{"formula": "Sn₅Se₇ (tin selenide)", "sg": "C2/m", "xc": "r2SCAN+rVV10", "r2SCAN BTE mean free path Λ50 at 50% thermal conductivity accumulation at 300 K [nm]": 6.5, "4ph scattering rate Γ_4ph normalised by the total rate for heat-carrying modes at 300 K (BTE with r2SCAN force constants) [%]": 10.3}
{"formula": "Mg-Ta-Ru-Ir compound MgTaRuIr", "sg": "F4̄3m", "xc": "LDA", "atomic volume [Å³ per atom]": 14.7}
{"formula": "Mg₂Ir₅GaSi₂ (magnesium iridium gallium silicide)", "sg": "P4/mbm", "xc": "r2SCAN", "atomic volume [Å³ per atom]": 14.8}
{"formula": "ZrFe4Rh", "sg": "F-43m", "xc": "r2SCAN", "mean Bader basin volume V_Bader of Zr [Å³]": 13.1, "mean Bader basin volume V_Bader of Fe [Å³]": 12.6, "mean Bader basin volume V_Bader of Rh [Å³]": 18.9}
{"formula": "Li₂NpSnBr₈ (lithium neptunium tin bromide)", "sg": "P1̄", "xc": "r2SCAN+U", "depth of the opposite-spin VBM below the overall VBM [eV]": 0.10, "E_CBM(opposite spin) − E_CBM [eV]": 0.82}
{"formula": "Pd-Cu-Hg compound Pd₅CuHg₃", "sg": "C2/m", "xc": "r2SCAN", "ΔEf [eV atom⁻¹]": -0.19}
{"formula": "La-Ru-Rh compound La₈Ru₃Rh", "sg": "Cm", "xc": "r2SCAN", "g(EF) [per eV per atom]": 0.74}
{"formula": "CuAg2Zn4", "sg": "C2/m", "xc": "r2SCAN", "spectral width of the hyperbolic regime [eV]": 0.00, "mean imaginary part of the interband dielectric function from 800 to 2500 nm": 51}
{"formula": "YAg₂GaS₄ (yttrium silver gallium sulfide)", "sg": "P1", "xc": "HSE06", "theoretical Eg [eV]": 1.76}
{"formula": "Cd₂ZnO₃ (cadmium zinc oxide)", "sg": "Cc", "xc": "SevenNet-0 (machine-learned potential)", "lowest q = 0 optical phonon frequency ν_opt (minus sign if imaginary) [cm-1]": 55.45}
{"formula": "Cu(111) on TiAl-ended Ti3AlN(001) (antiperovskite structure)", "xc": "r2SCAN+rVV10", "interface spacing [Å]": 2.16}
{"formula": "Zr₃Pd₄Bi₂Sb₂ (zirconium palladium bismuth antimonide)", "sg": "I4̄2m", "xc": "r2SCAN", "C11 [GPa]": 150, "C12 [GPa]": 84.2, "C13 [GPa]": 83.5, "C33 [GPa]": 152, "C44 [GPa]": 47.1, "C66 [GPa]": 52.9}
{"formula": "C₁₁H₁₉NO₆", "sg": "P1̄", "xc": "r2SCAN+SOC", "magnitude of the valence-band spin splitting [meV]": 0.00, "linear spin-splitting coefficient for holes [eV Å]": 0.00, "conduction-band spin splitting Δc [meV]": 0.00, "spin-splitting strength α in the conduction band [eV Å]": 0.00}
{"formula": "RbGaGeSe3", "sg": "Cmcm", "xc": "r2SCAN+rVV10", "magnitude of the Ga quadrupole coupling constant [MHz]": 28.2, "maximum gallium nuclear quadrupole resonance (NQR) frequency [MHz]": 14.4, "EFG Vzz (Ge) [×10²¹ V/m²]": 1.47, "asymmetry parameter of the electric field gradient at Ge": 0.46, "magnitude of the Ge quadrupole coupling constant [MHz]": 6.95, "maximum germanium nuclear quadrupole resonance (NQR) frequency [MHz]": 1.14}
{"formula": "BaMgPtGe₂ (barium magnesium platinum germanide)", "sg": "I4̄m2", "xc": "r2SCAN", "mean Bader basin volume V_Bader of Ba [Å³]": 25.3, "mean Bader basin volume V_Bader of Mg [Å³]": 6.4, "mean Bader basin volume V_Bader of Pt [Å³]": 27.8, "mean Bader basin volume V_Bader of Ge [Å³]": 25.7}
{"formula": "Mn-Pb compound MnPb", "sg": "P2₁3", "xc": "HSE06", "atomic volume [Å³ per atom]": 23.8}
{"formula": "MgHf2O5", "sg": "Cmcm", "xc": "r2SCAN", "optical dielectric constant": 3.56, "ionic part of the relative permittivity": 8.14, "RI": 1.89, "birefringence": 0.063, "electronic zero-frequency reflectivity R(0)": 0.094, "high-frequency polarizability α∞ [Å³ per formula unit]": 11.6}
{"formula": "CdAs₂ (cadmium arsenide)", "sg": "I4₁22", "xc": "PBEsol", "lowest q = 0 optical phonon frequency ν_opt (minus sign if imaginary) [cm-1]": 49.84, "lattice thermal conductivity at 300 K, averaged over x, y and z [W m⁻¹ K⁻¹]": 3.034, "lattice contribution to the thermal conductivity normal to the c axis at 300 K [W m⁻¹ K⁻¹]": 2.261, "lattice thermal conductivity parallel to c (300 K) [W m⁻¹ K⁻¹]": 4.579, "mean κ_lat of the monoisotopic crystal at T = 300 K [W m⁻¹ K⁻¹]": 3.050}
{"formula": "C₁₆H₂₂Br₆F₂N₂Sn", "sg": "P1̄", "xc": "r2SCAN+rVV10", "occupation n_5p per Sn atom": 1.3, "centre of gravity of the occupied Sn 5p states with respect to the top of the valence band [eV]": -2.93, "occupation n_2p per C atom": 2.9, "centre of gravity of the occupied C 2p states with respect to the top of the valence band [eV]": -4.59, "occupation n_4p per Br atom": 5.4, "centre of gravity of the occupied Br 4p states with respect to the top of the valence band [eV]": -1.08}
{"formula": "chalcopyrite SnZnP₂", "xc": "r2SCAN", "lowest q = 0 optical phonon frequency ν_opt (minus sign if imaginary) [cm-1]": 86.20}
{"formula": "In2PTe", "sg": "P4/mmm", "xc": "r2SCAN", "atomic volume [Å³ per atom]": 25.5}
{"formula": "Y4MgAg2Au", "sg": "R-3m", "xc": "r2SCAN", "spectral width of the hyperbolic regime [eV]": 0.00, "mean imaginary part of the interband dielectric function from 800 to 2500 nm": 31}
{"formula": "Na₃BP₂", "sg": "P2₁/c", "case": "silicon dopant on a boron site", "xc": "r2SCAN with HSE06 band edges", "unpaired-spin count for q = +1": 0.00, "unpaired-spin count for q = 0": 1, "unpaired-spin count for q = -1": 0.00}
{"formula": "BeCaB₂O₅", "sg": "P2₁/c", "xc": "r2SCAN", "average Bader charge of Ca [e]": 1.65, "average Bader charge of Be [e]": 1.75, "average Bader charge of B [e]": 2.42, "average Bader charge of O [e]": -1.65}
{"formula": "eveite (Mn₂AsO₅H)", "xc": "r2SCAN+U", "separation of the two highest valence bands in the VBM spin channel [eV]": 0.00}
{"formula": "Sr2CoTaO6", "sg": "Fm-3m", "xc": "r2SCAN+U", "Co–O nearest-neighbor distance [Å]": 1.92, "Ta–O nearest-neighbor distance [Å]": 1.97, "Sr–O nearest-neighbor distance [Å]": 2.75}
{"formula": "RuBrCl₆", "sg": "C2/c", "xc": "r2SCAN+rVV10 shifted to the HSE06 gap", "589 nm refractive index for polarization 22° off the c-axis": 2.56, "refractive index along the b axis at 589 nm": 2.18, "index of refraction at 589 nm along a principal axis tilted 11° from a": 2.89}
{"formula": "glassy silicon calcium lanthanum oxynitride (Si₀.₅₄Ca₀.₃₅La₀.₁₁O₁.₂₂N₀.₂₅)", "xc": "r2SCAN+rVV10", "remark": "a learned potential made the glass", "mass density [g cm⁻³]": 3.376, "Young's modulus of elasticity [GPa]": 92.064, "average cation coordination number": 5.144, "avg. bond length [Å]": 2.121, "formation energy relative to the pure elements [eV atom⁻¹]": -2.908}
{"formula": "Pd-Zn-Al compound Pd₃Zn₂Al", "sg": "Cmmm", "xc": "vdW-DF-C09", "DOS near EF (about ±0.2 eV) [states/eV per atom]": 0.360}
{"formula": "ZrRh4Zn2Ga", "sg": "P4/mmm", "case": "(001) surface, ending in ZnGa over 2 Rh and, on the other side, ending in 2 Rh over ZrZn", "xc": "r2SCAN", "mean E_surf [J/m²]": 2.29, "mean surface stress (fxx + fyy)/2 (tension positive) [N/m]": 0.4}
{"formula": "BaAu₂P₄ (barium gold phosphide)", "sg": "Fddd", "case": "mobile holes (h⁺)", "xc": "HSE06+SOC", "largest ratio of power factor to scattering time at 300 K [×10¹⁰ W/(m K² s)]": 18, "largest ratio of power factor to scattering time at 600 K [×10¹⁰ W/(m K² s)]": 35, "largest ratio of power factor to scattering time at 900 K [×10¹⁰ W/(m K² s)]": 52}
{"formula": "CsAcMgTe₃ (cesium actinium magnesium telluride)", "sg": "P2₁/m", "xc": "r2SCAN+rVV10", "centre of gravity of the occupied Te 5s states with respect to the top of the valence band [eV]": -9.71, "occupation n_5p per Te atom": 4.9, "centre of gravity of the occupied Te 5p states with respect to the top of the valence band [eV]": -1.19}